KCa4(BO3)3 in Ama2, missing K atom (VK), in the growth limit that most favours this defect by r2SCAN with HSE06 band edges (remark: further charges may be stable) -> defect formation energy at the valence band maximum (q = -1) 2.22 eV
NaSmSe2 in R-3m, Na antisite on the Sm site (NaSm), in the growth limit that most favours this defect by r2SCAN+rVV10 with HSE06 band edges (remark: further charges may be stable) -> defect formation energy at the valence band maximum (q = 0) 1.81 eV, defect formation energy at the valence band maximum (q = -1) 1.93 eV, defect formation energy at the valence band maximum (q = -2) 2.56 eV
Tb3ONSe2 in C2/m, missing Se atom (VSe), 4i site at (0.37, 0, 0.53), under the growth conditions most favorable for the defect by r2SCAN with HSE06 band edges (remark: further charges may be stable) -> defect formation energy at the valence band maximum (q = +2) -2.17 eV, defect formation energy at the valence band maximum (q = 0) 1.74 eV
BaAl4S7 in Pmn2_1, Cl on the S site (ClS), at (0, 0.86, 0.52) on Wyckoff site 2a, growth optimized to form this defect by r2SCAN with HSE06 band edges (remark: further charges may be stable) -> defect formation energy at the valence band maximum (q = +1) -1.88 eV, defect formation energy at the valence band maximum (q = 0) 1.70 eV, defect formation energy at the valence band maximum (q = -1) 5.25 eV
ZnTa2O6 in Pbcn, O interstitial (O(i)), in the growth limit that most favours this defect by r2SCAN with HSE06 band edges (remark: further charges may be stable) -> defect formation energy at the valence band maximum (q = +3) -0.22 eV, defect formation energy at the valence band maximum (q = +2) 0.67 eV, defect formation energy at the valence band maximum (q = +1) 1.73 eV, defect formation energy at the valence band maximum (q = 0) 3.13 eV, defect formation energy at the valence band maximum (q = -1) 6.19 eV, defect formation energy at the valence band maximum (q = -2) 8.69 eV
MgHg3Te4 in P-43m, La on the Hg site (LaHg), in the growth limit that most favours this defect by r2SCAN+rVV10 with HSE06 band edges -> defect formation energy at the valence band maximum (q = +1) 0.79 eV, defect formation energy at the valence band maximum (q = 0) 1.55 eV
Ra2B5O9I in Pnn2, K on the Ra site (KRa), 4c site (0.22, 0.55, 0.15), most favorable growth conditions for this defect by r2SCAN with HSE06 band edges (remark: further charges may be stable) -> defect formation energy at the valence band maximum (q = 0) 1.94 eV, defect formation energy at the valence band maximum (q = -1) 3.34 eV
BaAs2 in Pc, Ba vacancy, site 2a at 0.55 0.42 0.2, in the growth that favours it most by r2SCAN+rVV10 with HSE06 band edges (remark: further charges may be stable) -> defect formation energy at the valence band maximum (q = -2) 1.98 eV
InSbO4 in P2_1/c, missing In atom (VIn), in the growth limit that most favours this defect by r2SCAN with HSE06 band edges -> defect formation energy at the valence band maximum (q = +3) 4.93 eV, defect formation energy at the valence band maximum (q = +2) 4.73 eV, defect formation energy at the valence band maximum (q = +1) 5.37 eV, defect formation energy at the valence band maximum (q = 0) 6.64 eV, defect formation energy at the valence band maximum (q = -1) 8.07 eV, defect formation energy at the valence band maximum (q = -2) 9.68 eV
Sr6CaHf(BO3)6 in R-3, H interstitial (H(i)), in the growth limit that most favours this defect by r2SCAN with HSE06 band edges -> defect formation energy at the valence band maximum (q = +1) -1.67 eV, defect formation energy at the valence band maximum (q = -1) 5.74 eV
Cu2In2Te3S in C2, missing Cu atom (VCu), in the growth limit that most favours this defect by r2SCAN+rVV10 with HSE06 band edges -> defect formation energy at the valence band maximum (q = 0) 0.49 eV, defect formation energy at the valence band maximum (q = -1) 0.53 eV
Ga4SnO7 in Pmn2_1, In on the Sn site (InSn), in the growth limit that most favours this defect by r2SCAN with HSE06 band edges -> defect formation energy at the valence band maximum (q = +1) -0.03 eV, defect formation energy at the valence band maximum (q = 0) 1.19 eV, defect formation energy at the valence band maximum (q = -1) 3.35 eV
AgZnVO4 in I-4, Ag antisite on the Zn site (Ag(Zn)), chemical potentials set by the host's decomposition products by r2SCAN with HSE06 band edges (remark: further charges may be stable) -> defect formation energy at the valence band maximum (q = 0) 1.17 eV, defect formation energy at the valence band maximum (q = -1) 2.71 eV
HgGa4As4Se in R3m, N on the Se site (NSe), in the growth limit that most favours this defect by r2SCAN+rVV10 with HSE06 band edges -> defect formation energy at the valence band maximum (q = 0) 3.08 eV, defect formation energy at the valence band maximum (q = -1) 3.10 eV
Ba2BiInS5 in Cmc2_1, In antisite on the Bi site (InBi), in the growth limit that most favours this defect by r2SCAN+rVV10 with HSE06 band edges (remark: further charges may be stable) -> defect formation energy at the valence band maximum (q = 0) 0.22 eV, defect formation energy at the valence band maximum (q = -2) 4.69 eV
Al2Te5 in C2/m, I on the Te site (ITe), 4i site at (0.41, 0, 0.12), under the growth conditions most favorable for the defect by r2SCAN+rVV10 with HSE06 band edges (remark: further charges may be stable) -> defect formation energy at the valence band maximum (q = +1) 0.27 eV, defect formation energy at the valence band maximum (q = -1) 2.50 eV